DFT results

formula  space group  theory  result
tetragonal LaO₂SSc  P4mm, No. 99  PET-OMat-S (machine-learned potential)  lowest optical phonon frequency at Γ (imaginary shown as negative) 160.3 cm^-1; average lattice thermal conductivity at 300 K 12.59 W/(m·K); κL (⊥ c, 300 K) 14.34 W/(m·K); c-axis lattice thermal conductivity at 300 K 9.087 W/(m·K); isotopically pure lattice thermal conductivity κ_pure at 300 K, averaged over x, y and z 12.62 W/(m·K)
MoRuSi  I4mm  PET-OMat-S (machine-learned potential)  volume per atom 14 Å3/atom